DFT results

TM predicts that trigonal sodium lithium cadmium oxide (NaLiCdO2) in P3m1 ((11-20) plane strained biaxially by -1.5%) has an average volume per atom of 12.1 Å³/atom.

MS2 gives hexagonal Mg-Pd-In compound Mg2Pd3In3 in P63/mcm an average volume per atom of 18.2 Å³/atom.